We ran MACE-MPA-0 (machine-learned potential) on Ca2MgPt4Al3 (P-4m2, tetragonal) and found that its unit cell volume is 194.5 Å³ and its number of formula units Z is 1.